First-principles data

tetragonal LaFeTh2N5 (I4/mcm, #140)
functional: DFT-r2SCAN
remark: the magnetic order is undecided
magnetic moment per formula unit: 0.00 μB

tetragonal Mn2Fe2Ni7Pt5 (I-42m, #121)
functional: DFT-PBE
remark: another spin order may be lower
magnetic moment: 19.70 μB per formula unit

monoclinic Ru2I3Cl3 (Pm, #6)
functional: r2SCAN+rVV10
net moment: 0.00 μB/formula unit

orthorhombic ErMnAl (Imma, #74)
functional: DFT-r2SCAN
remark: 4f moments left out
magnetic moment: 0.00 μB/formula unit